Calculated properties

Calculations on Ba2PbCeO6 (R-3) (element: O, hole: whole) with r2SCAN, with a whole hole yield a first inflection point of the O K-edge with a full core hole of 529.4 eV, an energy of the first absorption maximum at the oxygen K edge in the full-core-hole (FCH) approximation of 530.1 eV, a X-ray absorption cross section at the first maximum of the oxygen K edge in the full-core-hole approximation of 0.586 Mb and an O K-edge XANES main peak position with a full core hole of 533.2 eV.